Calculated properties

Sr5GeP2 in Pnma by hybrid DFT (HSE06) => calculated energy gap 0.8 eV
orthorhombic LiIn2Br3 in Pnma by r²SCAN+rVV10 => calculated energy gap 2.2 eV